DFT results

amorphous Hf54Ta38Si8 oxide; r2SCAN (remark: a learned potential made the glass); static dielectric constant 16.422
NiCoB2 (Amm2, #38), at 8 gigapascals; LDA; density of states within about 0.2 eV of the Fermi level 0.498 states/eV per atom; mean Fermi velocity 3.377 10⁵ m/s